Simulation summary

r2SCAN gives FeCo3Al4 (space group P4/mmm) a net magnetic moment of 0.37 μB per formula unit.
r2SCAN+rVV10 predicts that lithium aluminum disulfide (space group I-42d, tetragonal) has a net magnetic moment of 0.00 μB per formula unit.
LDA gives ZrVSnSe<sub>6</sub> (space group Cm, monoclinic) (remark: another spin order may be lower) a net magnetic moment of 0.94 μB per formula unit.
HSEsol gives CeZnIn (space group P63/mmc) (remark: doubtful: the run may have ended in a false, metastable or unconverged electronic or spin state; other calculations of this phase find no net moment) a net magnetic moment of 1.46 μB per formula unit.
rev-vdW-DF2 gives Mn<sub>2</sub>IrCo<sub>3</sub>Ga<sub>2</sub> (space group P-4m2, tetragonal) a net magnetic moment of 8.17 μB per formula unit.
r2SCAN+rVV10 gives In<sub>2</sub>AlSb<sub>3</sub> (space group I-4m2, tetragonal) a net magnetic moment of 0.00 μB per formula unit.
r2SCAN gives VFeAs2 (space group Pbcn) a net magnetic moment of 0.00 μB per formula unit.
r2SCAN predicts that Na<sub>2</sub>PdGa (space group P6<sub>3</sub>/mmc, hexagonal) has a net magnetic moment of 0.00 μB per formula unit.
r2SCAN gives Re<sub>3</sub>Os<sub>13</sub> (space group Amm2, orthorhombic) a net magnetic moment of 0.00 μB per formula unit.
PBE gives AlTiTaO<sub>6</sub> (space group Fdd2, orthorhombic) a net magnetic moment of 0.00 μB per formula unit.
r2SCAN+rVV10 gives KNaAs2Te2O12 (space group P2) a net magnetic moment of 0.00 μB per formula unit.
r2SCAN gives La3AlO6 (space group Cmc21) a net magnetic moment of 0.00 μB per formula unit.